Calculated properties

HfTa2N [P4/nmm] by GGA-PBEsol -> density 15.53 g/cm³, energy above competing phases 47 meV/atom, states at Fermi level 0.59 per eV per atom
InMo5B5 [Cmcm, no. 63] by r²SCAN -> density 8.42 g/cm³, energy above competing phases 48 meV/atom, cohesive energy 6.02 eV/atom, states at Fermi level 0.33 per eV per atom
GaInAg2SeTe3 [Cm, no. 8], Cm order with 50% unlike pairs by r²SCAN -> density 5.786 g/cm³, mean distance to the nearest neighbour 2.606 Å, lattice constant a 12.32 Å, lattice constant b 8.982 Å, lattice constant c 8.942 Å, β of the conventional cell 90.63 °
GaLa2P [Cmcm, no. 63] by r²SCANh -> density 5.48 g/cm³, energy above competing phases 13 meV/atom
a-Si0.79B0.21O1.33N0.38 by r²SCAN+rVV10 (remark: a learned potential made the glass) -> density 2.299 g/cm³, Young's modulus 82.229 GPa, mean coordination of the cations 3.748, mean bond length 1.613 Å, formation energy -2.400 eV/atom
V3CS2 [P6_3/mmc, no. 194] by r²SCAN -> density 5.16 g/cm³, energy above competing phases 172 meV/atom, cohesive energy 5.50 eV/atom, states at Fermi level 0.48 per eV per atom
VRu2O6 [P2_1/c, no. 14], no spin by r²SCAN+U -> density 6.35 g/cm³, states at Fermi level 0.302 per eV per atom
Pd6CoTe [Fm-3m, no. 225] by r²SCAN -> density 11.08 g/cm³, energy above competing phases 91 meV/atom, cohesive energy 4.02 eV/atom, states at Fermi level 0.59 per eV per atom
wolframite-type indium orthovanadate [P2/c, no. 13] by r²SCAN -> density 5.79 g/cm³, energy above competing phases 57 meV/atom, cohesive energy 5.30 eV/atom; vs measured: InVO4 (phase not stated): density = 4.61 g/cm³ (crystalline phase)
Ir2CaO5 [Cmcm, no. 63] by r²SCAN -> density 8.81 g/cm³, energy above competing phases 123 meV/atom, cohesive energy 5.24 eV/atom
a-SiO2–SrO (63 mol% SiO2, 37 mol% SrO) by r²SCAN+rVV10 (remark: a learned potential made the glass) -> density 3.323 g/cm³, Young's modulus 62.393 GPa, mean coordination of the cations 5.066, mean bond length 2.122 Å, formation energy -3.140 eV/atom
CePdZn [Pnma] by r²SCAN -> density 8.32 g/cm³
Sc2YLuO6 [R-3, no. 148] by r²SCAN -> density 5.83 g/cm³, energy above competing phases 55 meV/atom, cohesive energy 7.16 eV/atom
Bi3Zr5 [P6_3/mcm, no. 193] by r²SCAN+rVV10 -> density 9.50 g/cm³, energy above competing phases 38 meV/atom, cohesive energy 5.13 eV/atom, states at Fermi level 0.64 per eV per atom
Rh3TaGe3 [P1, no. 1] by r²SCAN -> density 10.36 g/cm³, energy above competing phases 76 meV/atom, cohesive energy 5.64 eV/atom, states at Fermi level 0.23 per eV per atom
TaSi [C2/m] by r²SCAN -> density 11.07 g/cm³, energy above competing phases 317 meV/atom, cohesive energy 6.57 eV/atom, states at Fermi level 0.41 per eV per atom
a-Si0.84Ca0.16O0.45N0.92 by r²SCAN+rVV10 (remark: a learned potential made the glass) -> density 2.854 g/cm³, Young's modulus 151.243 GPa, mean coordination of the cations 4.296, mean bond length 1.884 Å, formation energy -1.709 eV/atom
a-Ga28.57O57.14Zn14.29 by r²SCAN+rVV10 (remark: a learned potential made the glass) -> density 5.30 g/cm³
Co2BaAsP [I4mm, no. 107] by r²SCAN -> density 6.40 g/cm³, energy above competing phases 49 meV/atom, cohesive energy 4.29 eV/atom, states at Fermi level 0.50 per eV per atom
AgAsO2 [P21] by r²SCAN -> density 5.45 g/cm³, energy above competing phases 60 meV/atom, cohesive energy 3.73 eV/atom
amorphous Ti76Zn17Ta7 oxide by r²SCAN+rVV10 (remark: a learned potential made the glass) -> density 4.590 g/cm³, Young's modulus 117.321 GPa, mean coordination of the cations 5.553, mean bond length 1.956 Å, formation energy -3.081 eV/atom
a-Si0.58Y0.37Ti0.05O1.51N0.21 by a learned potential -> density 3.570 g/cm³, number density 74.213 atoms/nm³, mean coordination of the cations 4.999
InGaAl4P2Bi4 [Cm] by r²SCAN -> density 5.753 g/cm³, mean distance to the nearest neighbour 2.515 Å, lattice constant a 7.497 Å, lattice constant b 12.95 Å, lattice constant c 7.494 Å, β of the conventional cell 109.2 °
Sn5C [P3m1] by r²SCAN -> density 5.831 g/cm³, mean distance to the nearest neighbour 2.530 Å, lattice constant a 4.289 Å, lattice constant c 10.82 Å, mean distance from the Sn site to its first shell of neighbours 2.701 Å